We ran HSE06+SOC on holes in LaCoAl4 [Pmma] and found that its Seebeck coefficient at 600 K (doping 1e+18 per cm³) is -14 μV/K, its Seebeck coefficient at 600 K (doping 1e+19 per cm³) is -14 μV/K, its Seebeck coefficient at 600 K (doping 1e+20 per cm³) is -9 μV/K and its Seebeck coefficient at 600 K (doping 1e+21 per cm³) is 29 μV/K.

When p-type transport in GeSb2Te4 [#160] is calculated with HSE06+SOC, the Seebeck coefficient at 600 K (doping 1e+18 per cm³) is 21 μV/K, the Seebeck coefficient at 600 K (doping 1e+19 per cm³) is 42 μV/K, the Seebeck coefficient at 600 K (doping 1e+20 per cm³) is 92 μV/K and the Seebeck coefficient at 600 K (doping 1e+21 per cm³) is 33 μV/K.